{"formula": "antimony arsenide (SbAs)", "sg": "Imm2", "xc": "revTPSS", "remark": "doubtful: it includes the strain energy of another functional's geometry", "ΔH_mix from the Imma end members Sb and As [meV atom⁻¹]": -22.94}